DFT results

K2SO4(100) (Pnma) covered by Pd(111) (Fm-3m) was studied in r2SCAN+rVV10 (remark: this method failed a lab check: work of separation), where its work of separation equals 0.39 J m-2. PdRh2Ti (P4/mmm) was studied in DFT-r2SCAN, where its incompressibility equals 235 GPa. Na6S4Zn (P6_3mc) was studied in DFT-r2SCAN, where its pressure coefficient of the band gap dE_g/dP equals 59.1 meV/GPa, its calculated ∂Eg/∂(ln V) equals -2.02 eV, its calculated logarithmic volume derivative of the minimum direct bandgap equals -2.02 eV and its modulus of hydrostatic compression equals 34.1 GPa. Within r2SCAN+rVV10, Ca2La4O2Sb3 (I4/mmm) is found to have a volume-specific absorption cross-section σ_abs/V of a small sphere in H₂O (400–700 nm) of 9.5 μm²/μm³ and a volume-specific absorption cross-section σ_abs/V of a small sphere in H₂O (700–1350 nm) of 11 μm²/μm³. AlBa2Cu2 (Immm) was studied in DFT-r2SCAN, where its real part of the dielectric function at 633 nm equals -4.2 and its imaginary part of the dielectric constant at a wavelength of 633 nm equals 13. AgBiS2(01-12) surface (R-3m) (outermost layer a half-occupied layer of S, subsurface AgBi, from the bulk band edges) was studied in DFT-HSE06, where its CBM depth below vacuum equals 4.47 eV. Ba2O6SnTi (Fm-3m) (at 300 K) was studied in DFT-r2SCAN, where its frequency ω at which the normalized cumulative κL of 100 nm grains reaches 50% equals 105 1/cm and its frequency ω at which the normalized cumulative κL of 100 nm grains reaches 90% equals 307 1/cm. Within DFT-r2SCAN, Si4TaW (C2/m) is found to have an average atomic basin volume of tantalum from Bader analysis of 13.5 Å^3, an average atomic basin volume of tungsten from Bader analysis of 15.5 Å^3 and an average atomic basin volume of silicon from Bader analysis of 13.7 Å^3. Neutral Sn on the Ge site (site 2 of 7) in ordered Sn0.375Ge0.4375Si0.1875 (Pm) (32-atom cell, from the pure elements) was studied in r2SCAN+SOC (remark: doubtful: it includes the strain energy of another functional's geometry), where its energy of formation equals -0.07 eV. Ca5P8(131) surface (C2/m) (outermost layer P, subsurface P and Ca5P4, from the bulk band edges) was studied in DFT-HSE06, where its CBM depth below vacuum equals 2.81 eV. BiInK2O (P2_1/m) was studied in r2SCAN shifted to the HSE06 gap+SOC, where its calculated excess of the optical onset over the energy gap equals 0.00 eV, its absorption threshold for vertical transitions at α = 10 μm⁻¹ equals 1.65 eV, its direct absorption coefficient at 589 nm equals 17 per μm and its ideal solar cell efficiency for a 0.5 μm thick absorber with direct absorption only equals 15.1 %. Within DFT-r2SCAN, V4AlSn (P4/mmm) is found to have an imaginary dielectric function ε2 (interband only) at 0.5 eV of 12, an imaginary dielectric function ε2 (interband only) at 0.75 eV of 17, an imaginary dielectric function ε2 (interband only) at 1 eV of 14, an imaginary dielectric function ε2 (interband only) at 1.25 eV of 15, an imaginary dielectric function ε2 (interband only) at 1.5 eV of 24 and an imaginary dielectric function ε2 (interband only) at 2 eV of 24.